Calculated properties

Al2InB2As5 [Cm, no. 8] was studied in r2SCAN, where its unit-cell volume (Z = 2) equals 395.7 Å³.
Within rVV10, GaAl4N2As3 [I-4m2, no. 119] is found to have a unit-cell volume of 353.2 Å³, a number of atoms in the cell of 20 and a volume per atom of 17.66 Å³.
Cs2NaAsF6 [Fm-3m, no. 225] was studied in vdW-DF3-opt1, where its unit-cell volume equals 686.4 Å³ and its number of formula units Z equals 4.
Within MACE-MPA-0 (machine-learned potential), AuRuC2O6 [R-3, no. 148] (remark: doubtful: it relaxed to a cell whose proportions differ from the given one's by over 8%) is found to have a unit-cell volume (hexagonal axes) of 353.1 Å³, a number of atoms in the cell of 30 and a volume per atom of 11.77 Å³.